Simulation summary

| Compound | Symmetry | Method | Relative contribution of polar optical phonons to hole scattering in the pure crystal at 600 K [%] | Ratio of the maximum p-type power factor along the best axis to the worst-axis power factor at the same carrier concentration (AMSET, 600 K) | Maximum p-type power factor along the best axis at 600 K from AMSET [μW/(cm K²)] | Electrical conductivity σ computed with AMSET for 10¹⁹ cm⁻³ hole doping at 600 K [S/cm] | μ<sub>h</sub> (p = 10¹⁹ cm⁻³, 600 K, AMSET) [cm² V⁻¹ s⁻¹] |
|---|---|---|---|---|---|---|---|
| Sr<sub>4</sub>As<sub>2</sub>O | I4/mmm | AMSET without the carriers' screening of phonons (r2SCAN's bands fitted to HSE06's, with spin-orbit coupling) | 99 | 4.0 | 4.51 | 6 | 4 |